Calculated properties

Compound & Space group & System & Theory & Result \\
\hline
Dy9Al5S21 & R3 & - & r2SCAN & V/N 20.9 Å^3/atom \\
Hf2ZrSe4Te2 & Cm & sheet, 2 layers & r²SCAN+D3(BJ) & surface EA 4.93 eV \\
orthorhombic HgZnSe$_{2}$ & Pna2$_{1}$ & hydrogen interstitial ($\mathrm{H_{i}}$) & r²SCAN+rVV10 with HSE06 band edges & trap level E$_{t}$ − E$_{v}$ (+1/0) 1.06 eV; trap depth E$_{c}$ − E$_{t}$ (+1/0) 0.01 eV \\
tetragonal Sc$_{2}$Pt$_{4}$AlSi$_{3}$ & P$\bar{4}$m2 & - & r2SCAN & optical dielectric constant (real part, 633 nm) 0.89; Im(ε) at 633 nm 15 \\
Tl2MnUTe4 & P2/m & - & r²SCAN+rVV10 & ΔH$_{f}$ -0.64 eV atom⁻¹ \\
monoclinic Ag$_{3}$Cr$_{2}$TiSe$_{6}$ & C2/m & - & HSE06 & computed smallest valence-to-conduction band separation at the same k-point 1.58 eV \\
Ir2O2F3 & C2/c & - & r2SCAN & mean phonon frequency 363 cm⁻¹; Debye temp. (from avg. phonon frequency) 696 K; largest frequency gap in the phonon band structure 89 cm⁻¹; phonon zero-point energy E$_{ZP}$ 67.5 meV atom⁻¹; constant-volume specific heat (Cv, 298 K) 0.280 J/(g K) \\
Pd7AuTe2 & I4/mmm & - & r2SCAN & R at λ = 450 nm 55 %; R at λ = 550 nm 61 %; R at λ = 633 nm 59 %; R at λ = 650 nm 59 % \\
tetragonal CeNiSi & I4$_{1}$md & - & r2SCAN & electron occupation of the 3p subshell per silicon atom 3.0; barycentre of the filled part of the Si 3p band referenced to the Fermi energy -2.42 eV \\
η-Cu$_{2}$In & P6$_{3}$/mmc & - & r2SCAN & electron occupation of the 3d subshell per copper atom 9.8; barycentre of the filled part of the Cu 3d band referenced to the Fermi energy -3.51 eV; electron occupation of the 5s subshell per indium atom 1.3; barycentre of the filled part of the In 5s band referenced to the Fermi energy -6.53 eV; electron occupation of the 5p subshell per indium atom 2.7; barycentre of the filled part of the In 5p band referenced to the Fermi energy -3.85 eV \\
kesterite-type Ag$_{2}$ZnGeSe$_{4}$ & - & strontium on the silver site ($\mathrm{Sr_{Ag}}$), site 2c at 0 0.5 0.25 & r²SCAN with HSE06 band edges & trap level E$_{t}$ − E$_{v}$ (+1/0) 1.25 eV; trap depth E$_{c}$ − E$_{t}$ (+1/0) 0.01 eV \\
Rb2(PF6)Cl & C2/m & - & r2SCAN & E_above_hull 24 meV atom⁻¹; E$_{coh}$ per atom 3.99 eV atom⁻¹; calculated density 3.11 g cm⁻³ \\